Simulation summary

r2SCAN gives ordered Hf0.5Zr0.5Sb0.5P0.5(0001) surface (P6_3mc, #186) (outermost layer Zr, subsurface P and, on the other side, outermost layer Sb, subsurface Hf) a surface energy γ̄ (mean of top and bottom surfaces) of 2.03 J/m^2 and a tensile surface stress averaged over both faces and all in-plane directions of 3.6 N/m.

r2SCAN gives Rh2Zn3 (P4/m, #83) an interband contribution to ε_2 at 3 eV of 11 and an interband contribution to ε_2 at 5 eV of 9.8.

r2SCAN predicts that Ag5Al (P-62m, #189) has a lightness in the CIE L*a*b* color space of 93, a CIE a* of 1, a CIE b* of 4 and a CIELAB chroma C* of 4.

PET-OMat-S (machine-learned potential) predicts that Au5Li (P-62m) has a ΔH_f of -0.24 eV/atom.

r2SCAN gives Co3Ni2Pt2 (C2/m) an average volume per atom of 12.2 Å^3/atom.

r2SCAN+rVV10 predicts that Ba5As2OS (Cmc2_1, #36) has a principal component of the electric field gradient at the oxygen site of 1.88 ×10²¹ V/m², an EFG asymmetry parameter η at the O site of 0.44, an abs(C_Q) for O of 1.16 MHz, a highest pure quadrupole resonance frequency of oxygen of 0.337 MHz, a principal component of the electric field gradient at the sulfur site of 0.52 ×10²¹ V/m² and an EFG asymmetry parameter η at the S site of 0.82.

r2SCAN+U predicts that TlV4O8 (Cm, #8) has a total spin moment (SOC included) of 5.00 μB per formula unit.

r2SCAN+U predicts that Mg2CrO2(BO3) (Pbam) has a hull distance of 0.0 meV per atom and a D_calc of 3.78 g/cm^3.